According to r2SCAN+rVV10, C4H17N8O4PS2 (P-1) has an electron effective mass along a direction 8° from [1−10] of 1.5 m0 and an electron effective mass along a direction 6° from [110] of 18 m0.